DFT results

r2SCAN with HSE06 band edges predicts that a Ni_{Cd} center in B1 CdS (in the growth that favours it most) has a formation energy with Fermi level in mid gap of 0.62 eV. r2SCAN with HSE06 band edges predicts that a F_{O} center in Rh2O3(II)-type Al₂O₃ (site 4c at 0 0.95 0.25, in the growth that favours it most) (remark: further charges may be stable) has a formation energy with Fermi level in mid gap of -0.03 eV. r2SCAN with HSE06 band edges predicts that a Pb_{Bi} center in Bi₂Sr₂O₂Se₃ in #12 (in the growth that favours it most) has a formation energy with Fermi level in mid gap of -0.20 eV. r2SCAN+rVV10 with HSE06 band edges gives a Sbᵢ center in ordered In₀.₇₅Al₀.₂₅Sb in #121 (in the growth that favours it most) a formation energy with Fermi level in mid gap of 2.62 eV. r2SCAN with HSE06 band edges predicts that a V_{Rh} center in ternary skutterudite Rh₂Ge₃Se₃ (site 18f at 0.0 0.5 0.25, in the growth that favours it most) has a formation energy with Fermi level in mid gap of 2.01 eV. r2SCAN with HSE06 band edges predicts that an Oᵢ center in W₂O₁₁P₂ in #62 (in the growth that favours it most) has a formation energy with Fermi level in mid gap of 2.02 eV. r2SCAN with HSE06 band edges gives a V_{S} center in defect chalcopyrite Ga₂ZnS₄ (in the growth that favours it most) (remark: further charges may be stable) a formation energy with Fermi level in mid gap of 1.74 eV. r2SCAN with HSE06 band edges gives Ga on Ge's site in NbRhGe in F-43m (in the growth that favours it most) a formation energy with Fermi level in mid gap of 0.60 eV. r2SCAN with HSE06 band edges predicts that a Ptᵢ center in zinc-blende GaAs in #216 (in the growth that favours it most) (remark: further charges may be stable) has a formation energy with Fermi level in mid gap of 2.77 eV. r2SCAN with HSE06 band edges predicts that a V_{Ti} center in tetragonal perovskite TiPbO₃ (in the growth that favours it most) has a formation energy with Fermi level in mid gap of 0.85 eV. r2SCAN with HSE06 band edges gives a Li_{Mg} center in MgBa₂B₆O₁₂ in #148 (in the growth that favours it most) (remark: further charges may be stable) a formation energy with Fermi level in mid gap of 0.83 eV. r2SCAN with HSE06 band edges predicts that As on Se's site in marcasite-type FeSe2 in Pnnm (in the growth that favours it most) (remark: further charges may be stable) has a formation energy with Fermi level in mid gap of 0.69 eV. r2SCAN with HSE06 band edges predicts that a N_{Se} center in zinc gallium selenide (ZnGa₂Se₄) in #111 (in the growth that favours it most) (remark: further charges may be stable) has a formation energy with Fermi level in mid gap of 2.48 eV. r2SCAN+rVV10 with HSE06 band edges predicts that a Br_{Se} center in ordered SrSe₀.₇₅S₀.₂₅ in #166 (site 6c at 0 0 0.25, in the growth that favours it most) has a formation energy with Fermi level in mid gap of -1.40 eV. r2SCAN with HSE06 band edges predicts that Cu on Mg's site in Li2MgBr4 in Cmmm (in the growth that favours it most) has a formation energy with Fermi level in mid gap of 0.77 eV. r2SCAN with HSE06 band edges gives N on O's site in La2MoO6 in I41/acd (site 32g at 0.17 0.08 0.84, in the growth that favours it most) (remark: further charges may be stable) a formation energy with Fermi level in mid gap of 2.22 eV. r2SCAN with HSE06 band edges gives Y on Ca's site in Ca2PdO4 in Pbam (in equilibrium with the phases into which the crystal would decompose) (remark: further charges may be stable) a formation energy with Fermi level in mid gap of 0.14 eV. r2SCAN with HSE06 band edges gives a Co_{Sn} center in SnHgCu₂SeS₃ in #8 (in the growth that favours it most) a formation energy with Fermi level in mid gap of 0.99 eV. r2SCAN with HSE06 band edges predicts that a Fe_{Zn} center in BaZnBO₃F in #174 (in the growth that favours it most) has a formation energy with Fermi level in mid gap of 0.28 eV. r2SCAN+rVV10 with HSE06 band edges predicts that a Hᵢ center in BiAgP₂Se₆ in #148 (in the growth that favours it most) has a formation energy with Fermi level in mid gap of 1.20 eV. r2SCAN with HSE06 band edges gives a N_{O} center in brannerite-type V₂ZnO₆ (site 4i at 0.31 0 0.43, in the growth that favours it most) (remark: further charges may be stable) a formation energy with Fermi level in mid gap of 4.07 eV. r2SCAN+rVV10 with HSE06 band edges gives a Te_{Bi} center in tetradymite Bi₂Te₂S (in the growth that favours it most) (remark: further charges may be stable) a formation energy with Fermi level in mid gap of 0.49 eV. r2SCAN with HSE06 band edges predicts that a V_{O} center in PtP₂O₆ in #53 (site 8i at 0.11 0.26 0.83, in the growth that favours it most) (remark: further charges may be stable) has a formation energy with Fermi level in mid gap of 0.93 eV. r2SCAN with HSE06 band edges predicts that a Cu_{Si} center in CuTb₃SiSe₇ in #173 (in the growth that favours it most) has a formation energy with Fermi level in mid gap of 0.78 eV.